{"compound": "CuBC4N4", "space_group": "P-43m, no. 215", "system": "H_i center", "method": "the study of a defect in DD-RSH-CAM (with r2SCAN's lattice and size correction)", "DD-RSH-CAM donor transition level below the conduction band minimum [eV]": 4.92, "defect acceptor level above the VBM (DD-RSH-CAM) [eV]": 5.38, "DD-RSH-CAM depth of the defect's deepest level from the nearer band edge [eV]": 2.69, "DD-RSH-CAM formation energy of H_i⁺ at the VBM referenced to H2 gas [eV]": -1.23}
{"compound": "AuGa2", "space_group": "Fm-3m, no. 225", "method": "PBE+D3", "orientation-averaged shear modulus G [GPa]": 16.8, "effective isotropic Young modulus Y [GPa]": 47.1, "isotropic Poisson ratio ν": 0.402, "elastic stiffness coefficient c11 [GPa]": 94.3, "elastic stiffness coefficient c12 [GPa]": 73.5, "elastic stiffness coefficient c13 [GPa]": 73.5}
{"compound": "Mn3FeCo4Sb2", "space_group": "R-3m, no. 166", "method": "r2SCAN", "crystallographic density Dx [g/cc]": 9.01, "decomposition energy (negative if stable) [meV/atom]": 111, "cohesive energy (E_coh) [eV per atom]": 3.93, "DOS at the Fermi level [per eV per atom]": 0.26}
{"compound": "HfZr4Co5", "space_group": "P4/mmm", "method": "r2SCAN", "⟨ε2^inter⟩ (800–2500 nm)": 17}
{"compound": "I4/mmm In(101) on Fd-3m ZnAl2O4(100), fit 4", "method": "r2SCAN+rVV10", "shortest interatomic distance across the interface [Å]": 2.14, "interface dipole potential [eV]": -1.60}
{"compound": "beta-Ga2Se3", "space_group": "Cc", "system": "Ca substituting for Ga (site 2 of 2), 1 in 20", "method": "r2SCAN", "ΔE_sub [eV]": -1.15}
{"compound": "CaZn(TeO3)2", "space_group": "C2/c, no. 15", "method": "r2SCAN+rVV10", "one-dimensional rms displacement of Ca atoms at 298 K [Å]": 0.120, "one-dimensional rms displacement of Zn atoms at 298 K [Å]": 0.127, "one-dimensional rms displacement of Te atoms at 298 K [Å]": 0.110, "one-dimensional rms displacement of O atoms at 298 K [Å]": 0.143}
{"compound": "Li2PtO3", "space_group": "C2/m", "system": "holes", "method": "r2SCAN+SOC", "remark": "The holes are so heavy that they may hop rather than move in bands, which the calculation assumes", "maximum PF/τ at 300 K [×10¹⁰ W/(m K² s)]": 21, "maximum PF/τ at 600 K [×10¹⁰ W/(m K² s)]": 20, "maximum PF/τ at 900 K [×10¹⁰ W/(m K² s)]": 17}